Q: What does HSE06 + SOC give for n-type conduction in perovskite BiInO3 [Pna2_1]?
A: The Seebeck coefficient at 900 K (doping 1e+18 per cm³) is -774 μV/K, the Seebeck coefficient at 900 K (doping 1e+19 per cm³) is -576 μV/K, the Seebeck coefficient at 900 K (doping 1e+20 per cm³) is -378 μV/K and the Seebeck coefficient at 900 K (doping 1e+21 per cm³) is -183 μV/K.

Task: estimate the r2SCAN+rVV10 result for DyIBr2 [C2/m].
Answer: volume 37.2 Å³/atom

Task: estimate the DFT (r2SCAN) result for Nb7B6C3 [Cmmm].
Answer: shear modulus 214 GPa and Young's modulus 517 GPa

Task: estimate the r2SCAN+U result for clinopyroxene CaNiGe2O6.
Answer: electrons per atom (filled shells, Ni 3d) 8.2, band centre from the valence band top (filled shells, Ni 3d) -2.12 eV, electrons per atom (filled shells, Ge 4s) 0.5, band centre from the valence band top (filled shells, Ge 4s) -7.67 eV, electrons per atom (filled shells, Ge 4p) 1.0 and band centre from the valence band top (filled shells, Ge 4p) -4.63 eV

Task: estimate the DFT (r2SCAN) result for Pd8Zn3 [C2/m].
Answer: volume 14.6 Å³/atom

Q: What does r2SCAN+DMFT at 600 K with a fixed double counting, paramagnetic give for L10 NiPt [P4/mmm] (double counting: fixed, kelvin: 600)?
A: The paramagnet's gap by DMFT is 0.0 eV.
Experiment gives Pt0.5Ni0.5 (alloy, disordered fcc, Fm-3m) a band gap of 0 eV (a metal, no gap).

Q: What does DFT (r2SCAN) give for Sr2CaPd6PtB2 [R-3m]?
A: The unscreened plasma energy of free electrons is 2.62 eV, the least unscreened plasma energy over polarisations is 2.02 eV, the lowest plasmon is 9.68 eV, the plasmonic quality −ε1/ε2 at 633 nm is 0.10, the sunlight absorbed by an opaque piece is 42 % and the daylight through a 10 nm film is 29 %.

Task: estimate the DFT (r2SCAN) result for La2Pd4InAl3 [P-4m2].
Answer: mean Bader basin volume (La) 22.4 Å³, mean Bader basin volume (Pd) 26.9 Å³, mean Bader basin volume (In) 20.6 Å³ and mean Bader basin volume (Al) 10.6 Å³

Q: What does r2SCAN+rVV10 shifted to the HSE06 gap give for LiCu5Br6 [P3m1]?
A: The refractive index at long wavelengths is 2.03, the electronic permittivity is 4.11, the refractive index at 589 nm is 2.09, the birefringence at long wavelengths is 0.026, the birefringence at 589 nm is 0.030 and the onset of direct absorption at 1 per μm is 2.97 eV.

Q: What does r2SCAN+U+rVV10 give for TlAgFe2Br8 [C2/m]?
A: The energy above hull is 40 meV/atom, the density is 4.58 g/cm³ and the formation energy with spin-orbit coupling is -0.628 eV/atom.

Task: estimate the DFT (PBEsol) result for MgPbSSe [R3m] (ε_[0001] = -1.2%, uniaxial).
Answer: energy relative to the unstrained cell 0.787 meV/atom and uniaxial stress, positive in tension -0.866 GPa

Task: estimate the DFT (r2SCAN) result for Y2Cu2GeSi [P-6m2].
Answer: colour CIELAB (L*) 75, colour CIELAB (a*) 8, colour CIELAB (b*) 18 and colour CIELAB (C*) 19

Q: What does r2SCAN with HSE06 band edges give for a S-site vacancy (VS) in KBi2CuS4 [Cmc2_1] (4a site at (0, 0.43, 0.01)) (remark: further charges may be stable)?
A: The emission width at 300 K (hole capture at charge 0) is 0.38 eV.

Q: What does hybrid DFT (HSE06) give for YbLu3AlSiO9 [P2_1/c]?
A: The calculated band gap is 1.52 eV.

Q: What does r2SCAN+rVV10 give for a Nb(110)/TiSi(001) stack (remark: this method failed its lab check)?
A: The work of separation is 3.69 J/m², the work of adhesion (at most twice the metal's surface energy) is 3.69 J/m² and the contact angle is 61 degrees.

Q: What does r2SCAN+rVV10 give for LaPTe [P2_1/m]?
A: The reflectance (450 nm) is 37 %, the reflectance (550 nm) is 36 %, the reflectance (633 nm) is 33 % and the reflectance (650 nm) is 33 %.

Q: What does DFT (r2SCAN) give for ScNi4Si2 [P42/mnm]?
A: The interband ε2 (3 eV) is 11 and the interband ε2 (5 eV) is 7.4.

Task: estimate the r2SCAN+rVV10 result for NaScCl4 [Pbcn].
Answer: mean on site force constant (Na) 35 N/m, mean on site force constant (Sc) 175 N/m and mean on site force constant (Cl) 72 N/m

Q: What does r2SCAN with HSE06 band edges give for a Nb substitutional on Ti (NbTi) in rutile (TiO2) (remark: further charges may be stable)?
A: The unpaired electrons (charge +1) is 0.00 and the unpaired electrons (charge 0) is 1.

Task: estimate the DFT (r2SCAN) result for the (10-1) surface of TiTa5C6 [C2/m].
Answer: work function 3.53 eV

Task: estimate the DFT (r2SCAN) result for a (10-10) slab of Ba4SrGa5Sn [P-6m2] (terminated by a half layer of Ba, with 2 Ga beneath).
Answer: work function 2.11 eV

Q: What does r2SCAN+rVV10 give for trigonal BaSb2O6(10-12)/hexagonal GaN(11-20)?
A: The work of separation is 1.55 J/m², the shortest distance across is 1.94 Å and the interface dipole is -0.623 eV.

Q: What does r2SCAN with HSE06 band edges give for NbB in contact with AlGaAs2(001) (remark: this method failed its lab check)?
A: The electron barrier is 0.90 eV and the hole barrier is 0.84 eV.

Task: estimate the r2SCAN+rVV10 result for cubic TiN(100)/cubic Rb2PtCl6(100) (remark: this method failed a lab check: work of separation).
Answer: work of separation 0.334 J/m²